Simulation summary

## CsNa2CuO2 (space group I4/mmm)
DFT (r2SCAN) results
calculated band gap: 2.35 eV

## CsTlPuSe3 (space group P21/m)
hybrid DFT (HSE06) results
calculated band gap: 0.89 eV

## AgGa₄InSe₄Te₄ (space group P-42m)
hybrid DFT (HSE06) results
calculated band gap: 1.29 eV

## Br₃CCs₄N (space group R3m)
hybrid DFT (HSE06) results
calculated band gap: 5.70 eV

## Zn2SnSiAs4 (space group I-42m)
DFT (r2SCAN) results
calculated band gap: 0.38 eV

## PbFCl-type BaClF
GW (G₀W₀@r2SCAN) results
calculated band gap: 8.62 eV

## C9H18N4O6 (space group P1)
hybrid DFT (HSE06) results
calculated band gap: 6.26 eV

## PtSSn (space group P2₁3)
DD-r2SCANH with spin-orbit coupling results
calculated band gap: 1.05 eV